{"compound": "ZnPd₂Gd₄Ca", "space_group": "I4/mcm, no. 140", "method": "PBE+U", "theoretical gap between filled and empty bands at the mesh's k-points, which can be wider than the band gap (0 if under 0.1 eV) [eV]": 0.00}
{"compound": "Sn₂MnCa₂O₇", "space_group": "P4̄2₁m, no. 113", "method": "PBE+U", "theoretical gap between filled and empty bands at the mesh's k-points, which can be wider than the band gap (0 if under 0.1 eV) [eV]": 0.91}